{"formula": "TaNb2Co9", "case": "(0001) film, about 12 Å thick (on the ordered crystal's own axes)", "xc": "PBEsol+DMFT", "linear specific heat coefficient γ [mJ/(mol K²)]": 73.21}
{"formula": "L10 CoPt", "xc": "PBEsol+DMFT", "linear specific heat coefficient γ [mJ/(mol K²)]": 43.60}
{"formula": "HfTaRu2O8", "sg": "C2/m, #12", "xc": "PBEsol+DMFT", "linear specific heat coefficient γ [mJ/(mol K²)]": 103.34}
{"formula": "χ-WCo3", "case": "+2.4% equibiaxial strain in (0001), other strain components zero", "xc": "PBEsol+DMFT", "linear specific heat coefficient γ [mJ/(mol K²)]": 17.416}
{"formula": "VIr5", "sg": "P4/mmm, #123", "xc": "PBEsol+DMFT", "linear specific heat coefficient γ [mJ/(mol K²)]": 13.554}
{"formula": "Hf2SnV2Se10", "sg": "P-3m1, #164", "xc": "PBEsol+DMFT", "linear specific heat coefficient γ [mJ/(mol K²)]": 80.89}
{"formula": "MgHfPd2", "sg": "Cmmm", "xc": "PBEsol+DMFT", "linear specific heat coefficient γ [mJ/(mol K²)]": 5.400}
{"formula": "CoAu5In2Bi2", "sg": "P3m1, #156", "case": "at 0.5 GPa", "xc": "PBEsol+DMFT", "linear specific heat coefficient γ [mJ/(mol K²)]": 13.54}
{"formula": "MnGa2Al6", "sg": "P-62m, #189", "xc": "PBEsol+DMFT", "linear specific heat coefficient γ [mJ/(mol K²)]": 7.506}
{"formula": "SrNiP6", "sg": "C2/m, #12", "case": "with the lattice vectors of SrPdP6", "xc": "PBEsol+DMFT", "linear specific heat coefficient γ [mJ/(mol K²)]": 0.640}
{"formula": "BaVS3", "sg": "Pm-3m", "case": "at 6 GPa", "xc": "PBEsol+DMFT", "linear specific heat coefficient γ [mJ/(mol K²)]": 7.595}
{"formula": "Pd5Ag", "sg": "P4/mmm, #123", "xc": "PBEsol+DMFT", "linear specific heat coefficient γ [mJ/(mol K²)]": 28.764}
{"formula": "SmNi2Si2(100)", "sg": "I4/mmm, #139", "case": "t_film = 4.0 Å", "xc": "PBEsol+DMFT", "linear specific heat coefficient γ [mJ/(mol K²)]": 14.315}
{"formula": "MnAl5", "sg": "P-62m", "xc": "PBEsol+DMFT", "linear specific heat coefficient γ [mJ/(mol K²)]": 5.820}
{"formula": "WV2S4Se2", "sg": "P-6m2, #187", "xc": "PBEsol+DMFT", "linear specific heat coefficient γ [mJ/(mol K²)]": 26.154}
{"formula": "TiVB4", "sg": "P6/mmm", "case": "1 + 1 superlattice", "xc": "PBEsol+DMFT", "linear specific heat coefficient γ [mJ/(mol K²)]": 5.298}
{"formula": "dinickel trisulfide (Ni2S3)", "sg": "R-3, #148", "xc": "PBEsol+DMFT", "linear specific heat coefficient γ [mJ/(mol K²)]": 9.895}
{"formula": "IrCo4", "sg": "C2/m, #12", "xc": "PBEsol+DMFT", "linear specific heat coefficient γ [mJ/(mol K²)]": 50.75}
{"formula": "Co4Ga3Ge(110)", "sg": "P4/mmm, #123", "case": "t_film = 6.0 Å", "xc": "PBEsol+DMFT", "linear specific heat coefficient γ [mJ/(mol K²)]": 22.400}
{"formula": "MoPt3", "sg": "P63/mmc", "xc": "PBEsol+DMFT", "linear specific heat coefficient γ [mJ/(mol K²)]": 8.120}
{"formula": "RuCuAl", "sg": "I4mm, #107", "xc": "PBEsol+DMFT", "linear specific heat coefficient γ [mJ/(mol K²)]": 9.576}
{"formula": "A15 Mo3Ge", "xc": "PBEsol+DMFT", "linear specific heat coefficient γ [mJ/(mol K²)]": 5.216}
{"formula": "CoPt3Ni3", "sg": "Imm2, #44", "xc": "PBEsol+DMFT", "linear specific heat coefficient γ [mJ/(mol K²)]": 101.29}
{"formula": "Ni5Al", "sg": "Cmmm, #65", "case": "under uniaxial strain of -1.5% in the [001] direction", "xc": "PBEsol+DMFT", "linear specific heat coefficient γ [mJ/(mol K²)]": 44.940}